Simulation summary

Formula & Space group & Method & Compression modulus [GPa] \\
\hline
Pt$_{3}$Nb & I4/mmm & GGA-PBEsol & 284 \\